We ran DFT-r2SCAN on BaCaGaF7 (space group P2/c) and found that its rms vibrational amplitude of barium along a single axis at T = 0 K is 0.039 angstrom, its rms vibrational amplitude of calcium along a single axis at T = 0 K is 0.047 angstrom, its rms vibrational amplitude of gallium along a single axis at T = 0 K is 0.038 angstrom and its rms vibrational amplitude of fluorine along a single axis at T = 0 K is 0.065 angstrom.